Simulation summary

At the r2SCAN level, trigonal CuZn3O3 (space group P3m1) shows a total magnetic moment of 0.00 μB per formula unit.

At the MS-B86bl level, full-Heusler VRu2Si (remark: not the ground state) shows a total magnetic moment of 1.0 μB per formula unit.

At the PBEsol level, orthorhombic KTlLa4O4Te3 (space group Cmmm) shows a total magnetic moment of 0.00 μB per formula unit.

According to HSE06, tetragonal CsInTe2 (space group I4/mcm) has a total magnetic moment of 0.00 μB per formula unit.

According to r2SCAN, tetragonal SrRu2O4 (space group I4_1md) has a total magnetic moment of 0.00 μB per formula unit.

At the r2SCAN level, cubic TiMnFePt (space group F-43m) (remark: doubtful; another spin order may be lower) shows a total magnetic moment of 5.03 μB per formula unit.

At the AM05 level, tetragonal Cu3CoPtNi (space group P4mm) (remark: another spin order may be lower) shows a total magnetic moment of 2.10 μB per formula unit.

According to r2SCAN+U, BiNiO3 (space group R3) has a total magnetic moment of 0.00 μB per formula unit.

At the r2SCAN+rVV10 level, monoclinic BiMo2O7 (space group P2_1/m) shows a total magnetic moment of 0.05 μB per formula unit.

At the r2SCAN+U+rVV10 level, triclinic AlPO4 (space group P-1) shows a total magnetic moment of 0.00 μB per formula unit.

At the HISS level, orthorhombic Tl2CrFCl3 (space group Immm) (remark: another spin order may be lower) shows a total magnetic moment of 4.00 μB per formula unit.

At the PBE level, CdPdTe (space group F-43m) shows a total magnetic moment of 0.00 μB per formula unit.

According to r2SCAN+rVV10, Na3ReBr2Cl6 (space group C2/m) has a total magnetic moment of 2.00 μB per formula unit.

According to r2SCAN, orthorhombic Pd2HgGe (space group Cmcm) has a total magnetic moment of 0.00 μB per formula unit.

According to HSE06, monoclinic SnPt2ReS8 (space group Cm) (remark: another spin order may be lower) has a total magnetic moment of 3.0 μB per formula unit.

According to AM05, Ta2CrFe3 (space group R-3m) (remark: other calculations of this phase find no net moment) has a total magnetic moment of 1.04 μB per formula unit.